First-principles data

Compound	Symmetry	Theory	net magnetization [Bohr magnetons per atom]
LiSCN	#62	r2SCAN	0.00
GaKGe₂Se₆	#1	r2SCAN	0.00
Cd₂K	#191	r2SCAN	0.00
Al₃CeC₃	#194	r2SCAN	0.10
Pt2AlP	Pmn21	r2SCAN	0.00
LiSc(CN2)2	R-3m	r²SCAN+D4	0.00
Mn₃Ca₄O₉	#8	r2SCAN	0.00
NbCaN₂	#166	r²SCAN+rVV10	0.00
NbSe₂Br₂	#2	vdW-DF-cx	0.00
Cu₃BaAsS	#156	r2SCAN	0.00
PbSb₂Te₄	#164	r²SCAN+rVV10	0.00
TlAcTe2	R3m	r²SCAN+rVV10	0.00
RePS	#31	vdW-DF3-opt2	0.00
Ti₃MnO₆	#15	r²SCAN+U	0.00
CaGaCH	#129	r2SCAN	0.00
Ru₄LaB₄	#86	r2SCAN	0.00